With r²SCAN with HSE06 band edges, we obtain for P on S's site in In6S7 (P21/m) (site 2e at 0.24 0.25 0.23) (remark: further charges may be stable) a ZPL position for electron capture by a center of charge 0 of 0.63 eV, a relaxation energy for electron capture in charge state 0 of 0.27 eV, an avg. phonon energy (e⁻ capture at q = 0) of 24 meV, a S (Huang–Rhys, lower bound) for e⁻ capture at q = 0 of 11.0, a classical CC-diagram barrier to nonradiative electron trapping by a defect of charge 0 of 0.12 eV and a free-to-bound emission peak (radiative electron capture, initial q = 0) of 0.36 eV.